compound & symmetry & case & functional & remark & result \\
\hline
SrSnV2O8 & C2/c & La on Sr's site & r²SCAN with HSE06 band edges & further charges may be stable & zero-phonon line energy E_ZPL for capture of a hole by the defect with charge 0 3.71 eV; reorganization energy for hole capture by the q = 0 defect 1.01 eV; ⟨ħω⟩ (h⁺ capture, initial q = 0) 80 meV; lower bound on the HR factor for hole capture at charge 0 12.7; classical hole capture barrier (q = 0) 1.80 eV; PL peak position for radiative hole capture by the 0 charge state 2.70 eV \\
orthorhombic C3H10N2TeZn & No. 57 & - & r²SCAN+rVV10 & - & electron effective mass along c 0.41 m_e; conduction-band effective mass along b 0.50 m_e; me*[100] 2.0 m_e \\
HgCd3Te4 & I-42m & - & r²SCAN and r²SCAN+rVV10 & signs depend on the cell's orientation & Pockels coefficient r63 9.00 pm/V; Pockels coefficient r41 8.86 pm/V \\
tetragonal ZrO2 & - & nitrogen diffusing interstitially, q=+3 & CCSD(T) embedded in RPA+ & The lowest form's or the saddle's largest moves, in the smaller cell and then in HSE06, add up to over 0.8 Å, so HSE06's value is less sure; In earlier runs, with structures that HSE06 relaxed itself, its barrier was 1.01 eV, so r2SCAN's may not suit this or the later methods; this method missed its lab check & 3D migration barrier 0.95 eV \\
triclinic BaFeSn2F8 & No. 2 & - & r²SCAN+U & - & mean Fe spin magnetic moment including the spin polarization it induces 4 Bohr magnetons \\
rhombohedral ZnV2WO6 & No. 146 & - & r²SCAN+U & - & K0 90 GPa \\
orthorhombic Nb12RuAl3 & No. 47 & - & r2SCAN & - & resistivity–mean free path product along the worst axis 18.3 ×10⁻¹⁶ Ω m² \\
triclinic C24H40O6 & No. 2 & - & r²SCAN with spin–orbit coupling & - & valence-band spin splitting 0.00 meV; spin-splitting coefficient αVB 0.00 eV Å; CB spin splitting 0.00 meV; spin-splitting parameter α of the conduction band 0.00 eV Å \\
monoclinic Ca2CoSi2 & No. 12 & - & r2SCAN & - & Ca 3d projected DOS at the Fermi level (states/eV per Ca atom) 0.29; Co 3d projected DOS at the Fermi level (states/eV per Co atom) 0.79; Si 3p projected DOS at the Fermi level (states/eV per Si atom) 0.31 \\
Au(110)–ML SnSe2 interface & - & - & r²SCAN+rVV10 & - & work of separation without relaxation 0.989 J/m^2; interface distance d 2.28 Å; WF of the contact 5.05 eV; ΔE_vac on adding the sheet 0.0108 eV \\
Li4RuTcO6 & C2 & - & r2SCAN & - & maximum phonon wavenumber 738 cm-1; maximum ωLO(Γ) 738 cm-1; DOS-weighted average phonon frequency ωav 379 cm-1; Debye temperature from the mean lattice vibrational frequency 727 K; largest phonon DOS gap 0 cm-1; ZPE 70.5 meV per atom \\
K2ZnBr4 & P21/m & (10-1) surface & r²SCAN+rVV10 & - & surface formation energy 0.16 J/m^2 \\
cubic Pd3In & No. 221 & - & WC & - & K0 168 GPa \\
tetragonal ScTiCo2 & No. 123 & - & PBEsol & - & DOS near EF (about ±0.4 eV) 0.802 states/eV per atom; electron spin polarization in an energy window around EF 9.72 %; maximum site-projected spin moment 0.591 Bohr magnetons \\
orthorhombic PrScO3(100) covered by cubic ScPd3(110) & - & - & r²SCAN+rVV10 & this method failed a lab check: work of separation & W_sep 2.30 J/m^2 \\
orthorhombic Sr2LiAgP2 & No. 25 & - & r2SCAN & doubtful: the gap is so narrow that the bands may be inverted & hole effective mass (harmonic mean over directions) 0.435 m_e \\